crystal  symmetry  method  lowest Γ-point phonon frequency excluding acoustic modes (imaginary reported as negative) [cm⁻¹]
Lu4InGaN6  No. 10  r²SCAN  21.21
Sc4Ta4Sn3Ge  No. 107  PET-OMat-S (machine-learned potential)  53.93